DFT results

(0 1 0)-oriented PtNi₂ surface in C2/m, 3.7 Å film | r²SCAN | DOS within ~0.2 eV of EF: 1.220 states/eV per atom | DOS spin polarization near EF: -72.79 % | maximum local spin moment: 0.982 μB
Sc₃Ag₄Al₂ in C2/m | r²SCAN | elastic modulus c46: -10.6 GPa
SiTe₂ (silicon ditelluride) in P2₁/c, at 600 K | r²SCAN+rVV10 | median speed of heat-carrying phonons along the highest-κ direction: 0.96 km/s | median phonon lifetime (heat-carrying modes, κ_max direction): 6.4 ps
Heusler Ru₂NbAl, holes | r²SCAN with spin–orbit coupling (remark: The undoped crystal's own electrons and holes change the coefficient by 10 μV/K or more up to 10²⁰ per cm³ at 300 K, up to 10²⁰ at 600 K and up to 10²⁰ at 900 K, and the second set's often at heavier doping and lower temperature too. Those values hang on the overlap, and on giving electrons and holes the same relaxation time. HSE06 gives these bands a gap of 0.19 eV) | S (300 K, doping 1e+18 cm⁻³): 0 μV/K | S (300 K, doping 1e+19 cm⁻³): 2 μV/K | S (300 K, doping 1e+20 cm⁻³): 21 μV/K | S (300 K, doping 1e+21 cm⁻³): 37 μV/K
KYMgBr6 in P-31c | r²SCAN+rVV10 | B0: 18 GPa
V₅CrRu₂ in I4/mmm | r²SCAN | reflectance trough wavelength: 650 nm | reflectivity at the dip wavelength: 58 %
1T-titanium(IV) sulfide, electrons in the conduction band | HSE06 with spin–orbit coupling | S (900 K, doping 1e+18 cm⁻³): 73 μV/K | S (900 K, doping 1e+19 cm⁻³): -263 μV/K | S (900 K, doping 1e+20 cm⁻³): -344 μV/K | S (900 K, doping 1e+21 cm⁻³): -171 μV/K
Cu2Si in C2/c | r²SCAN | B0: 141 GPa
Cs₄Ag₂SbP in Amm2 | r²SCAN with spin–orbit coupling | spin-orbit-induced spin splitting in the valence band: 0.00 meV | valence-band spin-splitting strength αv: 0.08 eV Å | conduction-band spin splitting Δc: 0.00 meV | spin-splitting strength α in the conduction band: 0.07 eV Å
LaY₄Sb₅ in Immm | r²SCAN+rVV10 | Drude plasma frequency: 1.94 eV | r.m.s. Fermi speed: 6.39 ×10⁵ m/s | product of electrical resistivity ρ and carrier mean free path λ: 85.1 ×10⁻¹⁶ Ω m² | minimum plasma frequency: 1.93 eV | maximum plasma frequency: 1.94 eV | ρ × λ (best axis): 84.5 ×10⁻¹⁶ Ω m²
Ag4Sb2O5 in Pnna | r²SCAN | B0: 33 GPa
Na₃Sr₂RuO₆ in C2/m | r²SCAN | average Bader charge of Na: 0.86 e | average Bader charge of Sr: 1.55 e | average Bader charge of Ru: 2.04 e | average Bader charge of O: -1.29 e
Zr₂Ni₂GaSb in I4̄2d, electrons in the conduction band | r²SCAN with spin–orbit coupling (remark: The undoped crystal's own electrons and holes change the coefficient by 10 μV/K or more up to 10¹⁸ per cm³ at 600 K and up to 10¹⁹ at 900 K, and the second set's often at heavier doping and lower temperature too. Those values hang on the gap, and on giving electrons and holes the same relaxation time. HSE06 gives these bands a gap of 0.71 eV) | peak τ-scaled power factor σS²/τ at 300 K: 16 ×10¹⁰ W/(m K² s) | peak τ-scaled power factor σS²/τ at 600 K: 38 ×10¹⁰ W/(m K² s) | peak τ-scaled power factor σS²/τ at 900 K: 64 ×10¹⁰ W/(m K² s)
AgSbH₂Cl₈ in C2/m | r²SCAN+rVV10 | energy above the hull (EAH): 7 meV/atom | crystal binding energy relative to isolated atoms: 2.56 eV atom⁻¹ | ρ_calc: 3.05 g/cc | formation energy per atom including spin-orbit coupling: -0.791 eV atom⁻¹
InSe (indium monoselenide) in C2/m, +1.5% biaxial strain in the (100) plane, other dimensions held | rVV10 (remark: doubtful: it relaxed to a cell whose proportions differ from the given one's by over 8%) | lowest Γ-point phonon frequency excluding acoustic modes (imaginary reported as negative): 51.80 cm-1
NbTiSe4 in Cmmm | OFR2 | ΔEf: -0.92 eV atom⁻¹